Calculated properties

With r²SCAN, we obtain for ordered Hf₀.₅Ti₀.₅N (space group P4/mmm) a critical temperature Tc (Coulomb pseudopotential μ* = 0.10) of 19 K and a critical temperature Tc (Coulomb pseudopotential μ* = 0.16) of 13 K.
Calculations on intermetallic LaMg₈Zn₄ (space group I4/mmm) with r²SCAN yield a critical temperature Tc (Coulomb pseudopotential μ* = 0.10) of 0.00 K and a critical temperature Tc (Coulomb pseudopotential μ* = 0.16) of 0.00 K.